r²SCAN+rVV10 run on Pd₃SnP₁₆F₄₈ (space group R3m, No. 160) finished: density = 2.61 g/cm³, energy above competing phases = 90 meV/atom, cohesive energy = 4.09 eV/atom
r²SCAN+rVV10 run on CuSnO₃ (space group Cc, No. 9) finished: density = 6.92 g/cm³, energy above competing phases = 111 meV/atom, cohesive energy = 4.61 eV/atom
r2SCAN meta-GGA run on AlTi₄Si₂N₈ (space group R3̄m, No. 166) finished: density = 4.38 g/cm³, energy above competing phases = 97 meV/atom, cohesive energy = 6.23 eV/atom, states at Fermi level = 0.20 per eV per atom
DFT (PBEsol) run on Zr₄GaGeC₂ (space group P6̄m2, No. 187) finished: density = 6.738 g/cm³, mean distance to the nearest neighbour = 2.441 Å, lattice constant a = 3.303 Å, lattice constant c = 13.86 Å, mean distance from the Ge site to its 12 nearest neighbours = 3.094 Å
r2SCAN meta-GGA run on GdIrGa₅ (space group P4/mmm, No. 123) finished: density = 9.06 g/cm³, energy above competing phases = 13 meV/atom, cohesive energy = 4.21 eV/atom, states at Fermi level = 0.26 per eV per atom
r2SCAN meta-GGA run on V₃Fe₄Al (space group Pmmm, No. 47) finished: density = 6.68 g/cm³
r2SCAN meta-GGA run on Zr₃SnO₈ (space group P4̄3m, No. 215) finished: density = 6.40 g/cm³, energy above competing phases = 48 meV/atom, cohesive energy = 6.79 eV/atom
r2SCAN meta-GGA run on Ca₁₂Sn₃SiO₄ (space group Im3̄m, No. 229) finished: density = 3.493 g/cm³, mean distance to the nearest neighbour = 2.596 Å, lattice constant a = 9.595 Å, mean distance from Sn to its 12 nearest neighbours = 3.401 Å, mean distance from Si to its 12 nearest neighbours = 3.367 Å